Simulation summary

We ran PET-MAD on Ir2ThSi2 (P4/nmm) (temperature: 1200) and found that its average coefficient of linear thermal expansion between 300 K and 1200 K from MD simulations using a universal machine-learning potential is 8.6 ×10⁻⁶ K⁻¹ and its thermal expansion anisotropy (max − min over the cell axes) from 300 K to 1200 K in MD with a universal interatomic potential is 2.3 ×10⁻⁶ K⁻¹.